With r2SCAN + spin-orbit coupling, we obtain for Ag2La2O2TeSe (P4mm) an intrinsic thermopower at 900 K with a scattering rate proportional to the density of states of -664 μV K⁻¹.
Calculations on ordered Si0.5Ge0.5 (Fmmm) (at 1 GPa) with BEEF-vdW yield a min. optical phonon freq. at Γ (imag. as negative) of 113.5 1/cm.
Calculations on InZr3N (C2/m) with r2SCAN yield a volume-normalized absorption cross section of a small nanosphere in water (400–700 nm) of 14 μm²/μm³ and a volume-normalized absorption cross section of a small nanosphere in water (700–1350 nm) of 4.5 μm²/μm³.
With r2SCAN shifted to the HSE06 gap, we obtain for Rb2NaInF6 (Fm-3m) a threshold energy for direct absorption of 10 per micrometer of 8.40 eV, a direct absorption coefficient at 589 nm of 0.00 per μm and an ideal solar conversion efficiency of a 0.5 micron thick PV cell without phonon-assisted absorption of 0.0 %.
Calculations on orthorhombic Y2TiO5 (Pnma) with r2SCAN yield an electric field gradient V_zz at Ti of -4.61 ×10²¹ V/m², a (V_xx − V_yy)/V_zz at the Ti site of 0.13, a size of the Ti NMR quadrupolar coupling C_Q of 27.6 MHz and a highest Ti NQR frequency of 5.90 MHz.
With r2SCAN, we obtain for Ni5PdPt6 (Immm) a DOS at the Fermi level (SOC included) of 0.99 per eV per atom.
Calculations on sulfur-site chlorine in Pt2KS3 (R-3m) (in the growth regime where the defect forms most readily) with r2SCAN with HSE06 band edges yield a defect formation energy at mid-gap of 2.28 eV.
Calculations on Ba2Sn2S5 (C2/m) with r2SCAN+rVV10 yield a d_NN(Sn–S) of 2.43 Å and a d_NN(Ba–S) of 3.10 Å.
Calculations on ZnPdSr (Pnma) with r2SCAN yield a volume-normalized absorption cross section of a small nanosphere in water (400–700 nm) of 26 μm²/μm³ and a volume-normalized absorption cross section of a small nanosphere in water (700–1350 nm) of 6.6 μm²/μm³.
Calculations on PbCuRh2 (Fm-3m) with r2SCAN yield a min. optical phonon freq. at Γ (imag. as negative) of 148.4 1/cm.
With r2SCAN, we obtain for IrNi (R-3m) a magnitude of the spin contribution to the nickel magnetic moment in the presence of SOC of 0.82 μ_B and a magnitude of the spin contribution to the iridium magnetic moment in the presence of SOC of 0.17 μ_B.
With r2SCAN+rVV10, we obtain for a self-trapped hole in SrThBr6 (Pmma) an E_trap of 0.47 eV, an energy level above the valence band maximum of 1.04 eV, an energy cost of the lattice distortion of 0.57 eV and a hopping barrier of 0.14 eV.
With r2SCAN + spin-orbit coupling, we obtain for holes in CsClO3 (R3m) a (S²σ/τ)_max at T = 300 K of 7.7 ×10¹⁰ W/(m K² s), a (S²σ/τ)_max at T = 600 K of 13 ×10¹⁰ W/(m K² s) and a (S²σ/τ)_max at T = 900 K of 13 ×10¹⁰ W/(m K² s).
With r2SCAN with HSE06 band edges, we obtain for a silver self-interstitial in Mo10Ag6O33 (P-1) (remark: further charges may be stable) a ZPL (h⁺ capture at q = 0) of 2.42 eV, a lattice relaxation energy for hole capture by the 0 charge state of 0.51 eV, an average vibrational quantum for hole capture by a center of charge 0 of 79 meV, a classical hole capture barrier (q = 0) of 1.79 eV, a peak photon energy emitted if hole capture by the 0 charge state is radiative of 1.91 eV and a free-to-bound emission linewidth at 300 K (hole capture in charge state 0) of 0.49 eV.
Calculations on NbHfAs2Te2 (Imm2) with r2SCAN yield an average interband ε₂ between 800 and 2500 nm of 9.9.
With LDA, we obtain for CsIF6 (R-3) a volume of 16.8 Å^3/atom.